Calculated properties

DFT-r2SCAN run on δ2-molybdenum mononitride finished: volume of the unit cell = 39.83 Å³, number of atoms in the cell = 4
DFT-PBE run on Mg3S2Se (space group I-4m2, #119) finished: unit cell volume (Z = 2) = 298.6 Å³
SevenNet-l3i5 (machine-learned potential) run on Nb5Cr (space group Cmmm, #65) finished: volume of the unit cell (Z = 2) = 209.8 Å³
DFT-r2SCAN run on V6ON5 (space group I4/mmm, #139) finished: volume of the unit cell = 240.3 Å³, number of atoms in the cell = 24, volume per atom = 10.01 Å³
DFT-r2SCAN run on Heusler TmCu2In finished: unit cell volume (Z = 4) = 277.0 Å³
r²SCAN+rVV10 run on WAlO4 (space group Cmmm) finished: unit cell volume = 118.1 Å³, number of atoms in the cell = 12, volume per atom = 9.845 Å³
DFT-PBEsol run on MgRhNi2C (space group P4/mmm) finished: volume of the unit cell = 57.39 Å³, number of atoms in the cell = 5
DFT-r2SCAN run on AuAlS2 (space group R-3m, #166) finished: unit cell volume (hexagonal axes) = 232.6 Å³, number of atoms in the cell = 12
DFT-r2SCAN run on NiAs-type ScTe (space group P63/mmc) finished: unit cell volume = 102.7 Å³, number of formula units Z = 2
r²SCANh run on BaHgSe2 (space group Pmc2_1, #26) finished: volume of the unit cell = 507.7 Å³, number of formula units Z = 4, volume per atom = 31.73 Å³
GFN1-xTB (tight binding) run on SnGeSi4 (space group P3m1, #156) finished: volume of the conventional unit cell (6 atoms) = 143.0 Å³, volume per atom = 23.84 Å³
DFT-r2SCAN run on SnSi3C2Ge2 (space group P3m1, #156) finished: cell volume = 135.7 Å³, number of formula units Z = 1